Calculated properties

crystal, symmetry, system, functional, remark, result, lab value
BaTc(PO₄)₂, "C2/m, #12", -, r²SCAN, -, nearest neighbours (P–O) 1.51 Å; nearest neighbours (Tc–O) 1.96 Å; nearest neighbours (Ba–O) 2.79 Å, -
VBSe₃, "R3̄, #148", at a temperature of 600 K, r2SCAN+rVV10, -, frequency below which heat is carried (50%) 54 cm-1; frequency below which heat is carried (90%) 130 cm-1, -
ordered B₂CSe₀.₂₅S₀.₇₅, "C2, #5", -, r²SCAN, -, mean electron mass 0.35 electron masses, -
Hf₂W₂N₃, "Imm2, #44", (010)-plane biaxial strain: -3%, MACE-MPA-0 (machine-learned potential), -, "energy relative to the unstrained cell 39.43 meV/atom; mean in-plane stress, positive in tension -19.24 GPa", -
W2MoTe4Se2, P-6m2, -, r2SCAN+rVV10, -, distance to the next valence band 0.04 eV, -
LuYRu₂Si₂, "P4mm, #99", -, r²SCAN, -, volume 18.7 Å³ per atom, -
C7H4CuNS2, I-4, -, HSE06, -, computed band gap 3.26 eV, -
Rh2O3(II)-type Fe₂O₃, -, -, r2SCAN+U, -, energy of formation -1.65 eV per atom, "Fe2O3 (trigonal, R-3c): formation enthalpy -824 kJ/mol, or -1.71 eV/atom"
ZrAgIn, P63/mmc, -, r²SCAN, -, volume 20.4 Å³ per atom, -
ordered TiP₀.₂₅As₀.₂₅Sb₀.₅, "P2/m, #10", -, r²SCAN, -, volume 18.9 Å³ per atom, -
Pu₂Ni₂Sn, "P4/mbm, #127", -, r²SCAN, -, states at Fermi level with spin-orbit coupling 1.32 per eV per atom, -
BaDyFe₄O₇, "P2₁, #4", -, r2SCAN+U, -, electron mass (along b) 9.8 m_e; electron mass (at 14° from [10−1]) 38 m_e, -
Y4MgPd, F-43m, -, r²SCAN, the magnetic order is undecided, largest atomic moment 0.06 μB; magnetisation 0.04 T; size of the spin polarisation at Fermi level 20 %, -
CaFe2Cl6, C2/m, -, r2SCAN+U+rVV10, -, "electrons per atom (filled shells, Fe 3d) 6.2; band centre from the valence band top (filled shells, Fe 3d) -3.58 eV; electrons per atom (filled shells, Cl 3p) 5.6; band centre from the valence band top (filled shells, Cl 3p) -2.67 eV", -
HoBiBr₆, "C2, #5", -, r2SCAN+rVV10, -, electron mass (at 6° from [101]) 1.4 m_e; electron mass (along b) 2.9 m_e; electron mass (at 9° from [10−1]) 4.9 m_e, -
Ba3(AsO4)2, R-3m, "interstitial As, in the growth that favours it most", r2SCAN with HSE06 band edges, -, formation energy with Fermi level at valence band top (charge +3) -3.94 eV; formation energy with Fermi level at valence band top (charge 0) 4.61 eV; formation energy with Fermi level at valence band top (charge -1) 8.09 eV; formation energy with Fermi level at valence band top (charge -2) 13.32 eV, -
Y2CuSi, Amm2, -, r²SCAN, -, "electrons per atom (filled shells, Y 4d) 2.0; band centre from the Fermi level (filled shells, Y 4d) -1.83 eV; electrons per atom (filled shells, Cu 3d) 9.7; band centre from the Fermi level (filled shells, Cu 3d) -3.30 eV; electrons per atom (filled shells, Si 3p) 3.4; band centre from the Fermi level (filled shells, Si 3p) -2.22 eV", -
cubic SnTe(110) covered by tetragonal CdSnAs₂(101), -, -, r2SCAN+rVV10, -, work of separation 0.49 J/m²; shortest distance across 2.85 Å; interface dipole 0.22 eV, -
In_Ge at the NiGe(101)/Ge(111) interface, -, 1.79×10¹⁴ atoms/cm², r²SCAN, the Fermi level reaches a band edge; an idealized interface; this method failed its lab check, electron barrier 0.33 eV; hole barrier 0.03 eV, -
WFe₄Al₃, "P4/mmm, #123", -, r²SCAN, -, mean Bader basin volume (W) 15.9 Å³; mean Bader basin volume (Fe) 16.0 Å³; mean Bader basin volume (Al) 7.4 Å³, -
La8Cu3O16, P1, -, r²SCAN, -, energy above hull 45 meV/atom; cohesive energy 6.19 eV/atom; density 7.03 g/cm³, -
PuMnRuSi₂, "I4̄m2, #119", -, r²SCAN, -, "sizes of spin moments (with spin-orbit coupling, Pu) 4.56 μB; sizes of spin moments (with spin-orbit coupling, Mn) 3.13 μB", -
NiPtGe2, P21/m, -, "PBEsol+DMFT at 600 K with a fixed double counting, paramagnetic", -, "paramagnet's gap by DMFT 0.0 eV; mass enhancement by DMFT 1.14; electronic heat capacity coefficient γ by DMFT, per formula unit 4.0 mJ/(mol K²); largest instantaneous local moment along one axis by DMFT 0.98 μB; paramagnet's largest lasting local moment along one axis by DMFT 0.07 μB", -
V₅Sb, "Cmmm, #65", -, r²SCAN, -, reflectance (450 nm) 56 %; reflectance (550 nm) 51 %; reflectance (633 nm) 51 %; reflectance (650 nm) 52 %, -